Simulation summary

Formula	Symmetry	System	Method	Remark	Result
orthorhombic AgNa2PuSb2	Pmc2_1, #26	-	r2SCAN+rVV10	-	band centre from the Fermi level (filled shells, Sb 5s) -9.17 eV; electrons per atom (filled shells, Sb 5p) 4.0; band centre from the Fermi level (filled shells, Sb 5p) -2.08 eV
tetragonal MoPdZr2	P4/mmm, #123	-	r²SCAN	-	mean Bader charge (Zr) 1.31 e; mean Bader charge (Mo) -1.06 e; mean Bader charge (Pd) -1.56 e
monoclinic B2S4Sr	P2_1/c, #14	conduction-band electrons	HSE06 with spin–orbit coupling	-	Seebeck coefficient at 600 K (doping 1e+18 per cm³) -703 μV/K; Seebeck coefficient at 600 K (doping 1e+19 per cm³) -505 μV/K; Seebeck coefficient at 600 K (doping 1e+20 per cm³) -308 μV/K; Seebeck coefficient at 600 K (doping 1e+21 per cm³) -125 μV/K
Ru(0001) on La2SiO5(100) (X1 oxyorthosilicate structure)	-	-	r2SCAN+rVV10	this method failed a lab check: a work of adhesion's change between two substrates	work of separation 1.09 J/m²; work of adhesion (at most twice the metal's surface energy) 1.09 J/m²; contact angle 132 degrees
tetragonal MoScTi2	P4/mmm, #123	-	r²SCAN	-	mean field temperature 385 K; Curie Weiss temperature 280 K
rhombohedral BeCdMg2S4	R3m, #160	-	r²SCAN	-	lowest optical phonon at the zone centre (negative if imaginary) 24.55 cm⁻¹
Pd6Au3Zn	P21/m	-	r²SCAN	-	plasma frequency 4.43 eV; rms Fermi velocity 4.18 ×10⁵ m/s; resistivity times mean free path 12.6 ×10⁻¹⁶ Ω m²; lowest plasma frequency 3.80 eV; highest plasma frequency 4.79 eV; resistivity times mean free path along best axis 10.2 ×10⁻¹⁶ Ω m²
Cu3InO6	P-1	-	r²SCAN	-	density 5.22 g/cm³; cohesive energy 4.00 eV/atom
non-crystalline zirconium-aluminum-oxygen (18.2 at.% Zr, 18.2 at.% Al and 63.6 at.% O)	-	Nb substituting for Zr (Nb_Zr)	HSE	this method missed its lab check; a learned potential made the glass; only 3 of 6 sites gave a value	standard deviation over sites of the vertical level above valence band (charge 0 to -1) 0.16 eV
2H-Te2W	P6_3/mmc, #194	Ge substituting for W (Ge_W), sublattice concentration 1/8	HSE12s	-	computed gap between filled and empty levels 0.000 eV
tetragonal Ge2PdRhSr	P4/nmm, #129	-	r²SCAN	-	states at the Fermi level per eV per atom of its element (Sr 4d) 0.32; states at the Fermi level per eV per atom of its element (Rh 4d) 0.26; states at the Fermi level per eV per atom of its element (Pd 4d) 0.25; states at the Fermi level per eV per atom of its element (Ge 4s) 0.047; states at the Fermi level per eV per atom of its element (Ge 4p) 0.37
trigonal LaMgNi2P2	P-3m1, #164	(11-20) surface, film thickness 5.9 Å	GGA-PBEsol	-	work function 3.8 eV
tetragonal As2DyNi4	P4_2/mnm, #136	-	r²SCAN	metallic, and in good metals electrons carry most of the heat	electronic thermal conductivity by Wiedemann Franz at 300 K 18 W/(m K); bulk over shear modulus 2.32; longitudinal sound speed 5.22 km/s; transverse sound speed 2.73 km/s; mean sound speed 3.05 km/s; Debye temperature 379 K; minimum lattice thermal conductivity 1.0 W/(m K)
4H-SiC	P63mc	Al on Si's site next to F on C's site	HSE	-	binding energy (positive if they attract) (Fermi level at the valence band's top) 2.03 eV; binding energy (positive if they attract) (Fermi level at mid-gap) 1.47 eV; binding energy (positive if they attract) (Fermi level at the conduction band's bottom) 1.07 eV; binding energy (positive if they attract) (between neutral defects) 4.17 eV
orthorhombic InMgSn2	Cmcm, #63	-	r²SCAN	-	interband ε2 (3 eV) 10; interband ε2 (5 eV) 2.2
tetragonal F5NbOTl2	I4mm, #107	-	r2SCAN+rVV10	-	mean electron effective mass 11.00 m_e
cubic NbPtTa2	Fm-3m, #225	-	r²SCAN	-	phonon-limited resistivity at 300 K 43 μΩ cm
orthorhombic Hf5Mo	Cmmm, #65	constrained to the Ta5Mo lattice	WC	-	computed band gap 0.0 eV
hexagonal AsNa3Sb2Sr3	P-62m, #189	constrained to the Na3Ba3AsSb2 lattice	r²SCAN	-	lowest optical phonon at the zone centre (negative if imaginary) 64.18 cm⁻¹
tetragonal AuIn2Sn	I-4m2, #119	-	GGA-PBEsol	-	lowest optical phonon at the zone centre (negative if imaginary) 11.52 cm⁻¹
Ga2AsSb(001)–Nb interface	-	-	r²SCAN	-	interface energy 0.31 J/m²
orthorhombic Au5Ca3Ga6	Pmmn, #59	-	r²SCAN	-	states at Fermi level with spin-orbit coupling 0.35 per eV per atom
triclinic C12H16OSe2	P-1, #2	-	r2SCAN+rVV10	-	electron mass (at 2° from b) 0.86 m_e; electron mass (at 23° from the normal to the bc plane) 11 m_e; electron mass (at 22° from [10−1]) 17 m_e
CsCdBi	P4/nmm	+1.8% shear strain between [100] and [001]	r²SCAN	-	mean distance to the nearest neighbour 3.324 Å; shortest distance from Cd to its first shell of neighbours 3.059 Å; longest distance from Cd to its first shell of neighbours 3.077 Å
orthorhombic N3NbTh	Cmcm, #63	-	r2SCAN shifted to the HSE06 gap	-	refractive index at 589 nm (along a) 3.11; refractive index at 589 nm (along b) 2.92; refractive index at 589 nm (along c) 3.11
orthorhombic Cu2Li2SiTe4	Pnma, #62	-	r²SCAN	-	bulk modulus 38 GPa
fcc Ni(110)/zinc-blende AlSb(110)	-	-	r2SCAN+rVV10 with HSE06 band edges	this method failed a lab check: a barrier's change between two metals on one substrate	electron barrier 1.00 eV; hole barrier 0.554 eV
Al2B4As3PSb2	Cm	-	PET-OMat-S (machine-learned potential)	-	bulk modulus 90 GPa
monoclinic NiO6V2	C2/m, #12	600 K	r2SCAN+U	-	frequency below which heat is carried in 100 nm grains (50%) 116 cm-1; frequency below which heat is carried in 100 nm grains (90%) 750 cm-1
BaLa2In2O7	P42/mnm	-	r²SCAN	-	static dielectric constant 22
rhombohedral O11Ta2W2	R-3m, #166	conduction-band electrons	HSE06 with spin–orbit coupling	-	highest power factor over relaxation time (300 K) 3.8 ×10¹⁰ W/(m K² s); highest power factor over relaxation time (600 K) 14 ×10¹⁰ W/(m K² s); highest power factor over relaxation time (900 K) 28 ×10¹⁰ W/(m K² s)
P2N7H12Cl	P-1	-	r2SCAN+rVV10	-	electrons per atom (filled shells, P 3p) 1.5; band centre from the valence band top (filled shells, P 3p) -6.19 eV; electrons per atom (filled shells, N 2p) 4.4; band centre from the valence band top (filled shells, N 2p) -4.14 eV; electrons per atom (filled shells, H 1s) 0.5; band centre from the valence band top (filled shells, H 1s) -6.68 eV